Simulation summary

Compound	Symmetry	Theory	Remark	Result
titanium copper oxide Ti3Cu2O	P4132	r²SCAN+rVV10	-	cell volume V 296.8 Å³; number of atoms in the cell 24
CuPt-ordered InGaSb2	R3m	MACE-MPA-0 (machine-learned potential)	-	cell volume V (hexagonal axes) 395.6 Å³; number of atoms in the cell 12; volume per atom 32.96 Å³
K2ErIO6	R-3m	DFT (r2SCAN)	-	cell volume V (hexagonal axes) 921.6 Å³; number of atoms in the cell 60
cadmium cobalt telluride CdCoTe2	Cm	DFT-PBEsol	-	cell volume V 222.8 Å³; number of formula units Z 2
Pb6Sn6S8TeSe3	Cm	PET-OMAD-S (machine-learned potential)	-	cell volume V (Z = 2) 1243 Å³
YRu2CP	Cmcm	SevenNet-l3i5 (machine-learned potential)	-	cell volume V 296.7 Å³; number of atoms in the cell 20
LiCoO2 (LCO)	I-42d	r²SCAN+U	-	cell volume V (Z = 4) 172.2 Å³
PdTa2S4Se2	Cm	PBE+D3(BJ)	-	cell volume V 352.7 Å³; number of formula units Z 2
Lu3AsS2	P-3m1	rev-vdW-DF2	-	cell volume V 121.5 Å³; number of formula units Z 1
Zr2RuRh	Fm-3m	DFT (r2SCAN)	-	cell volume V 279.5 Å³; number of formula units Z 4
intermetallic Mn6IrAu	P-6m2	MACE-MPA-0 (machine-learned potential)	-	cell volume V (8 atoms) 102.1 Å³
Hf3C2N	Immm	DFT-PBEsol	-	cell volume V 143.6 Å³; number of formula units Z 2
iron cobalt germanide Fe2Co3Ge	P-3m1	DFT (r2SCAN)	-	cell volume V (Z = 2) 138.6 Å³; volume per atom 11.55 Å³
Cs2USCl5	I4mm	r²SCAN+U	-	cell volume V (18 atoms) 608.6 Å³; volume per atom 33.81 Å³
B6P	R-3m	PET-MAD-S 1.6+D3(BJ) (machine-learned potential)	-	cell volume V (hexagonal axes, 42 atoms) 362.1 Å³; volume per atom 8.620 Å³
WMo3Se8	Pmm2	GFN1-xTB (tight binding)	doubtful: it relaxed to a cell whose proportions differ from the given one's by over 8%	cell volume V 236.8 Å³; number of formula units Z 1